Simulation summary

Compound & Symmetry & Method & Remark & Calculated VBM–CBM gap [eV] \\
\hline
orthorhombic Na$_2$TiCl$_4$ & Pbam & r²SCAN+U & - & 2.32 \\
hexagonal CsMnH$_3$ & P6$_3$/mmc & r2SCAN & - & 1.18 \\
rhombohedral PrUO$_4$ & R$\bar{3}$m & HSE06 & 4f levels left out & 2.79 \\
orthorhombic potassium ferrite (KFeO$_2$) & Pbca & optB86b-vdW & - & 1.67 \\